First-principles data

When the copper manganese telluride Cu₄MnTe₄ (space group I4̄2m) is calculated with r²SCAN, the total magnetic moment is 3.64 μB per formula unit. We ran r²SCAN on the barium indium zirconium selenide BaIn₂ZrSe₆ (space group P2₁/c) and found that its magnetic moment is 0.00 μB/formula unit. When the lanthanum iridium germanide LaIr₂Ge₂ (space group P4/nmm) is calculated with r²SCAN, the magnetic moment per formula unit is 0.00 μB. We ran r²SCAN on intermetallic Fe₂CoPt₂Ni (space group P4mm) (remark: another spin order may be lower) and found that its net magnetic moment per f.u. is 9.69 Bohr magnetons. We ran GGA-PBEsol on Zr2CoP (space group P21/m) and found that its magnetic moment is 0.00 μB per formula unit. We ran GGA-PBEsol on the tungsten hafnium titanium oxide WHfTiO₆ (space group P312) (remark: another spin order may be lower) and found that its magnetic moment per formula unit is 1.74 μB. We ran MS0 on Gd₂CN₂O₂ (space group P3̄m1) (remark: other calculations of this phase find no net moment) and found that its magnetic moment is 14.0 μB per formula unit. We ran r²SCAN+rVV10 on SnSbTe₄ (space group P3̄m1) and found that its net magnetic moment is 0.00 μB/formula unit. When intermetallic Zr₂FeAg (space group P4/mmm) is calculated with r²SCAN, the total spin moment per formula unit is 0.00 μB. We ran r²SCAN on L12 Mn₃Ir and found that its total magnetic moment is 3.71 μB/formula unit. When intermetallic NbMn₄Cd (space group F4̄3m) is calculated with LDA (remark: another spin order may be lower), the net moment is 0.88 μB/formula unit. When TmZnAlGe2 (space group P3m1) is calculated with r²SCAN (remark: 4f moments left out), the magnetic moment is 0.00 μB/formula unit.